crystalline Mo3WC4 on an a-ZrO2 substrate by r²SCAN with HSE06 band edges (remark: a learned potential made the glass; doubtful) → p-type Schottky barrier 3.726 eV
crystalline Mo3Ti on an a-ZrO2 substrate by r²SCAN with HSE06 band edges (remark: a learned potential made the glass; doubtful) → p-type Schottky barrier 3.939 eV
strontium titanate (110) [Pm-3m] contacted by niobium phosphide (001) [I41md] by r²SCAN+rVV10 with HSE06 band edges (remark: this method failed a lab check: a barrier's change between two metals on one substrate) → p-type Schottky barrier 3.22 eV
lanthanum on an a-Al2O3 substrate by r²SCAN with HSE06 band edges (remark: a learned potential made the glass; doubtful) → p-type Schottky barrier 4.90 eV